Simulation summary

According to SevenNet-0 (machine-learned potential), CrPt2CoO4 (space group C2/m) (remark: doubtful: it relaxed to a cell whose proportions differ from the given one's by over 8%) has a volume of the unit cell of 191.0 Å³ and a number of atoms in the cell of 16.

At the PET-OMAD-S (machine-learned potential) level, In3N2As (space group I-4m2, #119) shows a volume of the unit cell (Z = 2) of 229.5 Å³.

According to Vashishta (force field), SiO2 (space group Cc) has a volume of the unit cell of 346.2 Å³ and a number of atoms in the cell of 24.

According to PBE+D3(BJ), SrZn2P2 (space group P-3m1) has a volume of the unit cell (Z = 1) of 100.1 Å³.

According to PBEsol, SrAl2Si2O8 (space group P-3, #147) has a volume of the unit cell of 178.4 Å³ and a number of atoms in the cell of 13.

According to r²SCAN+D3(BJ)-ATM, intermetallic HfZr2Ag (space group P4/mmm, #123) has a volume of the unit cell of 84.61 Å³ and a number of formula units Z of 1.

According to vdW-DF3-opt2, the sodium gallium sulfide NaGaS2 (space group I-42d, #122) has a volume of the unit cell (Z = 4) of 362.6 Å³ and a volume per atom of 22.66 Å³.

At the PBEsol level, Li2Co3SbO8 (space group R-3m, #166) shows a volume of the unit cell (hexagonal axes, Z = 3) of 407.9 Å³ and a volume per atom of 9.713 Å³.

According to r2SCAN, SrBiCuOSe2 (space group P21/m, #11) has a volume of the unit cell (Z = 2) of 263.0 Å³.

According to PBEsol, the barium strontium sulfide BaSr3S4 (space group P4/mmm, #123) has a volume of the unit cell (8 atoms) of 224.0 Å³.

At the r2SCAN level, the barium boride BaB8 (space group Im-3m, #229) shows a volume of the unit cell of 608.0 Å³ and a number of atoms in the cell of 54.

According to MS1, chalcopyrite CdGeAs2 (space group I-42d) has a volume of the unit cell (16 atoms) of 408.4 Å³.

At the PET-OMat-S (machine-learned potential) level, HfZrN2 (space group I41/amd) shows a volume of the unit cell of 190.3 Å³ and a number of atoms in the cell of 16.

According to optB88-vdW, TaNbAsSb (space group Pc, #7) has a volume of the unit cell of 160.0 Å³ and a number of formula units Z of 2.

At the r²SCAN+rVV10 level, AgCuCdGeSe4 (space group I-4) shows a volume of the unit cell of 388.6 Å³, a number of formula units Z of 2 and a volume per atom of 24.29 Å³.

At the LDA level, InGa2AlSb4 (space group Pm) shows a volume of the unit cell of 236.1 Å³ and a number of atoms in the cell of 8.

At the PET-OMat-S (machine-learned potential) level, Cd4HgSSe4 (space group Imm2, #44) shows a volume of the unit cell of 586.0 Å³, a number of formula units Z of 2 and a volume per atom of 29.30 Å³.

According to PBEsol, intermetallic Ta5Cr4Ni (space group P4/mmm, #123) has a volume of the unit cell of 143.1 Å³, a number of formula units Z of 1 and a volume per atom of 14.31 Å³.

According to LDA, the tin germanide SnGe7 (space group P-43m, #215) has a volume of the unit cell (8 atoms) of 185.5 Å³ and a volume per atom of 23.19 Å³.

According to HSE06, the ruthenium aluminum silicide Ru3Al2Si (space group Cmmm, #65) has a volume of the unit cell of 152.8 Å³ and a number of atoms in the cell of 12.

At the PBE level, the calcium magnesium silicide CaMgSi (space group Pnma, #62) shows a volume of the unit cell of 275.2 Å³, a number of atoms in the cell of 12 and a volume per atom of 22.93 Å³.

According to revPBE, cubic perovskite CaHfO3 (space group Pm-3m) has a volume of the unit cell (5 atoms) of 70.10 Å³.

At the PBE level, the indium aluminum oxide InAl3O6 (space group Cm, #8) shows a volume of the unit cell of 214.0 Å³, a number of formula units Z of 2 and a volume per atom of 10.70 Å³.

At the PBEsol level, CoPt2Ni3Si6 (space group P4mm) shows a volume of the unit cell (12 atoms) of 148.8 Å³ and a volume per atom of 12.40 Å³.

At the MACE-MPA-0 (machine-learned potential) level, Sc3Ta2N3O4 (space group I-4m2, #119) shows a volume of the unit cell of 299.8 Å³ and a number of atoms in the cell of 24.

According to r²SCAN+rVV10, Li4Al3Si3O12Br (space group P-43n) has a volume of the unit cell of 602.1 Å³ and a number of formula units Z of 2.

At the r²SCANh level, wurtsalt ZnZrN2 (space group P3m1) shows a volume of the unit cell (4 atoms) of 48.92 Å³.

At the PBEsol+D3(BJ) level, Cd (space group R-3m, #166) shows a volume of the unit cell (hexagonal axes) of 59.02 Å³ and a number of atoms in the cell of 3.

According to PBEsol, Cd4ZnS5 (space group I-4m2) has a volume of the unit cell of 470.2 Å³, a number of formula units Z of 2 and a volume per atom of 23.51 Å³.

At the r²SCAN+D3(BJ) level, C52H32N6 (space group P-1) (remark: doubtful: the cell isn't fully relaxed) shows a volume of the unit cell of 895.9 Å³ and a number of atoms in the cell of 90.

At the PBEsol level, the technetium manganese ruthenium boride Tc3MnRu3B3 (space group P63mc, #186) shows a volume of the unit cell of 220.2 Å³ and a number of atoms in the cell of 20.

According to SevenNet-l3i5 (machine-learned potential), intermetallic Rh5Ni (space group P4/mmm, #123) has a volume of the unit cell (Z = 1) of 83.02 Å³.